Calculated properties

r2SCAN+rVV10 run on KNaGa2Bi2Sb6 (space group Pmn21) finished: net moment per formula unit = 0.00 μB
r2SCAN meta-GGA run on LiCu2PS4 (space group Pc) finished: net moment per formula unit = 0.00 μB
r2SCAN meta-GGA run on bismuth cobaltite (BiCoO3) (space group R3c) finished: net moment per formula unit = 0.00 μB
r2SCAN+rVV10 run on HgBe2Se3 (space group Cc) finished: net moment per formula unit = 0.00 μB
WC run on FeCoB (space group Amm2) (remark: another spin order may be lower) finished: net moment per formula unit = 2.82 μB
r2SCAN+rVV10 run on InSbS (space group Pbam) finished: net moment per formula unit = 0.00 μB
r2SCAN meta-GGA run on Ca3Al2Ge3 (space group Pnma) finished: net moment per formula unit = 0.00 μB
r2SCAN meta-GGA run on Zn3SiO5 (space group P21) finished: net moment per formula unit = 0.00 μB
r2SCAN+U run on Sr3Ga2O6 (space group R-3m) finished: net moment per formula unit = 0.00 μB
r2SCAN meta-GGA run on MnOs (space group P-6m2) finished: net moment per formula unit = 0.00 μB
r2SCAN+D4 run on nitrogen dioxide (NO2) (space group P63mc) finished: net moment per formula unit = 0.00 μB
r2SCAN meta-GGA run on LaNiPO (space group P4/nmm) finished: net moment per formula unit = 0.00 μB
r2SCANh run on TlPrTe2 (space group R-3m) (remark: 4f moments left out) finished: net moment per formula unit = 0.00 μB
r2SCAN+U run on MgNiAs2O6 (space group P1) finished: net moment per formula unit = 0.00 μB
r2SCAN meta-GGA run on Ta2WSi6 (space group C222) finished: net moment per formula unit = 0.00 μB
r2SCAN+rVV10 run on FeNb4V3Se20 (space group Pm) finished: net moment per formula unit = 5.59 μB
r2SCAN meta-GGA run on LaHf4Mo2 (space group Pm) finished: net moment per formula unit = 0.03 μB
DFT (PBEsol) run on Ru3Ag2Co7 (space group P3m1) (remark: another spin order may be lower) finished: net moment per formula unit = 9.90 μB
r2SCAN meta-GGA run on Co3AgCu3 (space group R3m) (remark: another spin order may be lower) finished: net moment per formula unit = 5.51 μB
r2SCAN+U run on LiMn(CO3)2 (space group P-1) (remark: the magnetic order is undecided) finished: net moment per formula unit = 0.00 μB
r2SCAN+rVV10 run on RbAl3Sn2As6 (space group I-4m2) finished: net moment per formula unit = 0.00 μB
r2SCAN meta-GGA run on WC-type zirconium monotelluride finished: net moment per formula unit = 0.00 μB
r2SCAN meta-GGA run on Co2Pd5Cu (space group I4/mmm) (remark: another spin order may be lower) finished: net moment per formula unit = 5.54 μB
r2SCAN+U run on Mg3NiO4 (space group Cm) finished: net moment per formula unit = 0.00 μB
r2SCAN meta-GGA run on Gd2ZrO5 (space group Cmcm) (remark: other calculations of this phase find no net moment) finished: net moment per formula unit = 14.0 μB
r2SCAN meta-GGA run on SrCuBe2F8 (space group C2/m) finished: net moment per formula unit = 1.00 μB
r2SCAN meta-GGA run on Ti5NiCd2 (space group P4mm) finished: net moment per formula unit = 0.00 μB
r2SCAN+rVV10 run on Ga2SnS5 (space group Imm2) finished: net moment per formula unit = 0.00 μB
r2SCAN meta-GGA run on PbSnO4 (space group Cmmm) finished: net moment per formula unit = 0.00 μB
revTPSS run on calcite-type iron borate (remark: in its own antiferromagnetic order) finished: net moment per formula unit = 0.00 μB
r2SCAN meta-GGA run on Rb2BaW2O8 (space group R-3m) finished: net moment per formula unit = 0.00 μB
HSE06 hybrid DFT run on IrMn (space group P4/mmm) finished: net moment per formula unit = 0.12 μB